DFT results

According to HSE06 with spin–orbit coupling, ordered Hg0.5Cd0.25Zn0.25S (I-42m, no. 121) has a 900 K thermoelectric power (TEP) without doping of -502 μV K⁻¹.
According to PET-OMAD-S (machine-learned potential), Ge2PtS2Te (P3m1, no. 156) has a bulk modulus B_0 of 81 GPa.
According to G0W0 from r2SCAN, with r2SCAN's spin-orbit correction, cubic K2O3Sn2 (wavelength: 580, thickness: 600, diameter: 10, bias: 0.5, gap: G0W0, bands: semilocal) has a calculated photodiode band gap of 2.37 eV.
At the r²SCAN level, C3Nb2Ti4Zn3 (C2/c, no. 15) shows a formation energy of -0.58 eV/atom.
At the r2SCAN+rVV10 level, C2/c Ta2O5(100) on Pca21 HfO2(210) shows an interfacial work of separation of 2.05 J/m², a shortest film–substrate distance of 2.01 angstrom and a dipole-induced potential shift at the interface of 0.64 eV.
According to r2SCAN with spin–orbit coupling, Ba4MgTa10O30 (Imm2) has a spin splitting of the valence band of 0.00 meV and a conduction band spin-splitting energy of 8 meV.
According to HSE, a Cr-on-Ti substitution in Ba2S4Ti (P2_1/m, no. 11) has a (+/0) thermodynamic transition level above the valence band edge of 0.50 eV, a (+/0) thermodynamic transition level below the conduction band edge of 2.80 eV, a (0/-) thermodynamic transition level above the valence band edge of 2.04 eV, a (0/-) thermodynamic transition level below the conduction band edge of 1.26 eV, a (-/2-) thermodynamic transition level above the valence band edge of 3.02 eV and a (-/2-) thermodynamic transition level below the conduction band edge of 0.28 eV.
According to r²SCAN, ordered ZnIn1.5Ga3.5 (P2/m, no. 10) has a formation energy of 0.10 eV/atom.
At the r2SCAN+U level, CoCuLa2O6 (P2_1/c, no. 14) shows a convex hull distance ΔE_hull of 2 meV atom⁻¹ and a mass per unit volume of 7.06 g cm⁻³.
At the a dielectric-dependent hybrid with spin–orbit coupling level, a Sr0.5Ca0.5ZrO3/SrSnO3 heterostructure, (001) orientation, at the in-plane lattice constant of Sr0.5Ca0.5ZrO3 shows a hole barrier from the first layer into the second layer of 0.102 eV, a calculated bandgap of the first layer of 6.002 eV and a calculated bandgap of the second layer of 4.221 eV.
According to r²SCAN, Ni5Pt6Al (C2/m) has an unsigned on-site spin magnetic moment (Ni, w/ SOC) of 0.92 μ_B, an unsigned on-site spin magnetic moment (Pt, w/ SOC) of 0.27 μ_B and a total spin magnetization with SOC of 5.82 μB per formula unit.
According to r²SCAN, CuPd8Y3 (R3m, no. 160) has a CIELAB lightness L* of 80, a CIE a* of -2, a CIELAB b* (+ yellow, − blue) of 1 and a chroma C* of 3.
At the r2SCAN with HSE06 band edges level, a Cs vacancy in CsH5N2 (Pnma, no. 62) (atomic chemical potentials pinned by the products of host decomposition) (remark: further charges may be stable) shows a defect formation energy E^f for a mid-gap Fermi level of 1.76 eV.
According to GGA-PBEsol, ordered Mg0.5Hg0.5S (C2/c, no. 15) has an average nearest-neighbor distance at the 3-coordinate S site of 2.476 angstrom.
At the r2SCAN shifted to the HSE06 gap level, La3N5S2Ta2 (I4/mmm, no. 139) shows a refractive index perpendicular to the c axis at 589 nm of 3.34 and a refractive index along the c axis at 589 nm of 3.19.
According to r²SCAN, chalcopyrite AgGaSe2 (I-42d, no. 122) has a shortest Ga–Se distance of 2.42 angstrom and a shortest Ag–Se distance of 2.65 angstrom.
According to r²SCAN, ZrFe4Si2 (Pnnm) has a maximum phonon wavenumber of 417 1/cm, a phonon band centre of 242 1/cm, a Debye temperature θ_D from the average phonon frequency of 464 K, a max. phononic bandgap width of 41 1/cm, a ZPVE of 45.0 meV atom⁻¹ and a constant-volume specific heat capacity at 298 K of 0.416 J/g·K.
At the r2SCAN+rVV10 level, GeSe6Sn4 (Cc, no. 9) shows a Sn 5s PDOS per atom integrated over occupied states of 1.9, a normalized first moment of the occupied Sn 5s projected density of states about the VBM of -5.92 eV, a Sn 5p PDOS per atom integrated over occupied states of 1.8, a Ge 4s PDOS per atom integrated over occupied states of 1.3, a normalized first moment of the occupied Ge 4s projected density of states about the VBM of -10.33 eV and a Ge 4p PDOS per atom integrated over occupied states of 2.3.
According to r²SCAN, Ce2InS5 (Pbam) has a DOS at E_F of 0.84 per eV per atom.
At the r²SCAN level, Hf3LiN4 (I4/mmm, no. 139) shows a minimum plasma frequency over polarization directions of 4.13 eV, a ratio of the second-largest to the largest principal plasma energy of 1, a fraction of incident solar radiation absorbed by a flat surface of 49 %, a Q_LSP (−ε′/ε″) at 555 nm of 0.00 and a reflectance R at λ = 555 nm of 11 %.
At the r2SCAN with spin–orbit coupling level, free holes in BrDyS (Pmmn, no. 59) shows a S at carrier concentration 1e+18 cm⁻³ and T = 300 K of 498 μV K⁻¹, a S at carrier concentration 1e+19 cm⁻³ and T = 300 K of 302 μV K⁻¹, a S at carrier concentration 1e+20 cm⁻³ and T = 300 K of 123 μV K⁻¹ and a S at carrier concentration 1e+21 cm⁻³ and T = 300 K of 49 μV K⁻¹.
According to r2SCAN+U, Ga2MnO8W (Cmmm, no. 65) has a convex hull distance ΔE_hull of 41 meV atom⁻¹ and a mass per unit volume of 6.87 g cm⁻³.
According to r2SCAN+rVV10, Ag12In11PdSe36Zn12 (Cm, no. 8) has a formation energy of -0.56 eV/atom.
According to WC, a Ni-on-Mn substitution in B2CoMn2 (Cmmm, no. 65) (doped with 8.33% nickel) has a N(E) within ~0.4 eV of E_F of 0.707 states/eV per atom, a near-E_F spin polarization of -5.78 %, a net spin magnetic moment per cell of 28.71 μ_B and a largest on-site spin moment of 2.017 μ_B.
According to r2SCAN+rVV10, MgO4W (C2/c, no. 15) (temp. 300 K) has a frequency below which phonons contribute 50% of κ_L of 59 1/cm and a frequency below which phonons contribute 90% of κ_L of 285 1/cm.
According to r2SCAN shifted to the HSE06 gap, Cs3AgSi4 (Pmmn) has a calculated excess of the optical onset over the energy gap of 0.15 eV and a theoretical maximum power conversion efficiency of a 0.5 μm thick solar cell from direct absorption of 23.8 %.
At the PET-OMat-S (machine-learned potential) level, Fe2La9Sn3 (P-3m1, no. 164) shows a mean atomic volume of 30.5 Å³/atom.
According to r2SCAN+rVV10, AlBr3 (P21/c) has a convex hull distance ΔE_hull of 26 meV atom⁻¹, an energy of cohesion of 3.27 eV/atom and a mass per unit volume of 3.46 g cm⁻³. Experiment gives it a cohesive energy of 2.95 eV per atom (heats of formation) and a density of 3.21 g/cm³ (298 K).
At the r2SCAN+rVV10 level, cubic ZnS(110) on K3AuO(110) shows an interfacial work of separation of 0.996 J/m², a shortest film–substrate distance of 1.87 angstrom and a dipole-induced potential shift at the interface of 3.87 eV.
At the GGA-PBEsol level, BaEu4Na (P4/mmm, no. 123) shows a formation energy of 0.06 eV/atom.
According to r²SCAN, GeNTi3 (Cmcm, no. 63) has a formation energy of -1.26 eV/atom.
At the r²SCAN level, Hf2CuSi2 (C2/m) shows a calculated band gap of 0.00 eV.